DFT results

| crystal | symmetry | case | functional | remark | result |
|---|---|---|---|---|---|
| tetragonal Mg5ZnSe | P4/mmm, No. 123 | - | hybrid DFT (HSE06) | - | lowest Γ-point phonon frequency excluding acoustic modes (imaginary reported as negative) -51.63 1/cm |
| β-ZnP2 | - | point defect V_P, Wyckoff position 4e at (0.38, 0.57, 0.72) | DD-RSH-CAM | further charges may be stable | donor level (+/0) above E_v 0.57 eV; donor level (+/0) below E_c 0.89 eV; acceptor level (0/-) above E_v 1.00 eV; acceptor level (0/-) below E_c 0.46 eV |
| trigonal CaZn2S2Te | P3m1, No. 156 | - | PET-MAD-S 1.6+D3(BJ) (machine-learned potential) | - | lowest Γ-point phonon frequency excluding acoustic modes (imaginary reported as negative) 39.77 1/cm |
| amorphous Ta76Al24 oxide | - | - | r2SCAN+rVV10 | a learned potential made the glass | ρ 6.672 g/cm³; modulus of elasticity in tension 90.688 GPa; average cation coordination 5.293; average bond length d_avg 1.924 Å; energy of formation -3.048 eV/atom |